First-principles data

1. CaCu3Zn2 (Cmcm): DFT (r2SCAN) interband contribution to ε_2 at 0.5 eV 90, interband contribution to ε_2 at 0.75 eV 50, interband contribution to ε_2 at 1 eV 43, interband contribution to ε_2 at 1.25 eV 37, interband contribution to ε_2 at 1.5 eV 26, interband contribution to ε_2 at 2 eV 13
2. Ca3Pt2Ge4 (C2/m): DFT (r2SCAN) interband contribution to ε_2 at 3 eV 12, interband contribution to ε_2 at 5 eV 6.1
3. Sr2NiCu3Si2 (P3m1): DFT (r2SCAN) interband contribution to ε_2 at 3 eV 6.3, interband contribution to ε_2 at 5 eV 5.0
4. Ni5AuGa4 (P4/mmm): DFT (r2SCAN) interband contribution to ε_2 at 0.5 eV 32, interband contribution to ε_2 at 0.75 eV 17, interband contribution to ε_2 at 1 eV 20, interband contribution to ε_2 at 1.25 eV 24, interband contribution to ε_2 at 1.5 eV 15, interband contribution to ε_2 at 2 eV 10
5. Fe2Ni (Cmcm): DFT (r2SCAN) interband contribution to ε_2 at 0.5 eV 53, interband contribution to ε_2 at 0.75 eV 30, interband contribution to ε_2 at 1 eV 19, interband contribution to ε_2 at 1.25 eV 18, interband contribution to ε_2 at 1.5 eV 19, interband contribution to ε_2 at 2 eV 19
6. Y2Ga3 (Fdd2): DFT (r2SCAN) interband contribution to ε_2 at 0.5 eV 67, interband contribution to ε_2 at 0.75 eV 34, interband contribution to ε_2 at 1 eV 32, interband contribution to ε_2 at 1.25 eV 30, interband contribution to ε_2 at 1.5 eV 29, interband contribution to ε_2 at 2 eV 21
7. La3Ni7Ag2 (R-3m): DFT (r2SCAN) interband contribution to ε_2 at 3 eV 16, interband contribution to ε_2 at 5 eV 5.8
8. Mg2Pd2Al (Immm): DFT (r2SCAN) interband contribution to ε_2 at 3 eV 10, interband contribution to ε_2 at 5 eV 4.5
9. Ni8AlAs2 (Immm): DFT (r2SCAN) interband contribution to ε_2 at 0.5 eV 71, interband contribution to ε_2 at 0.75 eV 68, interband contribution to ε_2 at 1 eV 50, interband contribution to ε_2 at 1.25 eV 35, interband contribution to ε_2 at 1.5 eV 29, interband contribution to ε_2 at 2 eV 17
10. BaYIn (P4/nmm): DFT (r2SCAN) interband contribution to ε_2 at 3 eV 9.0, interband contribution to ε_2 at 5 eV 5.1
11. La3Rh3Sn (Cmcm): DFT (r2SCAN) interband contribution to ε_2 at 3 eV 16, interband contribution to ε_2 at 5 eV 8.5
12. Nb3Pt4Al2 (C2/m): DFT (r2SCAN) interband contribution to ε_2 at 0.5 eV 47, interband contribution to ε_2 at 0.75 eV 41, interband contribution to ε_2 at 1 eV 40, interband contribution to ε_2 at 1.25 eV 40, interband contribution to ε_2 at 1.5 eV 42, interband contribution to ε_2 at 2 eV 29
13. La4Pt3Te (P63/mmc): DFT (r2SCAN) interband contribution to ε_2 at 3 eV 9.2, interband contribution to ε_2 at 5 eV 6.4
14. NaIr4P12 (Im-3): DFT (r2SCAN) interband contribution to ε_2 at 3 eV 8.6, interband contribution to ε_2 at 5 eV 17
15. Pd7Te (Fm-3m): DFT (r2SCAN) interband contribution to ε_2 at 3 eV 13, interband contribution to ε_2 at 5 eV 4.9
16. La2Pd4InGa3 (P-4m2): DFT (r2SCAN) interband contribution to ε_2 at 3 eV 7.2, interband contribution to ε_2 at 5 eV 6.4
17. Y2Pd4Ga5 (Fmmm): DFT (r2SCAN) interband contribution to ε_2 at 0.5 eV 68, interband contribution to ε_2 at 0.75 eV 49, interband contribution to ε_2 at 1 eV 38, interband contribution to ε_2 at 1.25 eV 31, interband contribution to ε_2 at 1.5 eV 26, interband contribution to ε_2 at 2 eV 17
18. ZrMoGe (Pnma): DFT (r2SCAN) interband contribution to ε_2 at 3 eV 20, interband contribution to ε_2 at 5 eV 9.9
19. Y2Ag3Si (Fmmm): DFT (r2SCAN) interband contribution to ε_2 at 3 eV 6.6, interband contribution to ε_2 at 5 eV 7.4
20. Tb4ZrAl15 (R-3m): DFT (r2SCAN) interband contribution to ε_2 at 3 eV 22, interband contribution to ε_2 at 5 eV 9.0
21. Ho2Ni2Al (Immm): DFT (r2SCAN) interband contribution to ε_2 at 0.5 eV 68, interband contribution to ε_2 at 0.75 eV 47, interband contribution to ε_2 at 1 eV 35, interband contribution to ε_2 at 1.25 eV 30, interband contribution to ε_2 at 1.5 eV 22, interband contribution to ε_2 at 2 eV 18
22. Mg14ZrNi (P-6m2): DFT (r2SCAN) interband contribution to ε_2 at 0.5 eV 123, interband contribution to ε_2 at 0.75 eV 84, interband contribution to ε_2 at 1 eV 76, interband contribution to ε_2 at 1.25 eV 49, interband contribution to ε_2 at 1.5 eV 34, interband contribution to ε_2 at 2 eV 20
23. Pd3AuZn4 (P4/mmm): DFT (r2SCAN) interband contribution to ε_2 at 3 eV 6.6, interband contribution to ε_2 at 5 eV 5.7
24. La5Si3O (P6_3/mcm): DFT (r2SCAN) interband contribution to ε_2 at 0.5 eV 20, interband contribution to ε_2 at 0.75 eV 23, interband contribution to ε_2 at 1 eV 21, interband contribution to ε_2 at 1.25 eV 21, interband contribution to ε_2 at 1.5 eV 15, interband contribution to ε_2 at 2 eV 13
25. ZrCoZnIn (F-43m): DFT (r2SCAN) interband contribution to ε_2 at 3 eV 18, interband contribution to ε_2 at 5 eV 11
26. VRuRhAl (F-43m): DFT (r2SCAN) interband contribution to ε_2 at 3 eV 27, interband contribution to ε_2 at 5 eV 9.2
27. ZrZnIn2 (P4/mmm): DFT (r2SCAN) interband contribution to ε_2 at 0.5 eV 7.0, interband contribution to ε_2 at 0.75 eV 12, interband contribution to ε_2 at 1 eV 12, interband contribution to ε_2 at 1.25 eV 13, interband contribution to ε_2 at 1.5 eV 13, interband contribution to ε_2 at 2 eV 29
28. MgCrZn4 (F-43m): DFT (r2SCAN) interband contribution to ε_2 at 0.5 eV 49, interband contribution to ε_2 at 0.75 eV 49, interband contribution to ε_2 at 1 eV 28, interband contribution to ε_2 at 1.25 eV 25, interband contribution to ε_2 at 1.5 eV 33, interband contribution to ε_2 at 2 eV 30
29. La2Pd2Si (C2/c): DFT (r2SCAN) interband contribution to ε_2 at 0.5 eV 44, interband contribution to ε_2 at 0.75 eV 42, interband contribution to ε_2 at 1 eV 43, interband contribution to ε_2 at 1.25 eV 32, interband contribution to ε_2 at 1.5 eV 28, interband contribution to ε_2 at 2 eV 20
30. Lu2Au2In (P4/mbm): DFT (r2SCAN) interband contribution to ε_2 at 0.5 eV 62, interband contribution to ε_2 at 0.75 eV 54, interband contribution to ε_2 at 1 eV 44, interband contribution to ε_2 at 1.25 eV 30, interband contribution to ε_2 at 1.5 eV 23, interband contribution to ε_2 at 2 eV 17
31. Ga2GeTe4 (I-42m): r2SCAN+rVV10 interband contribution to ε_2 at 3 eV 12, interband contribution to ε_2 at 5 eV 10
32. CaRhGe3 (I4mm): DFT (r2SCAN) interband contribution to ε_2 at 3 eV 16, interband contribution to ε_2 at 5 eV 7.6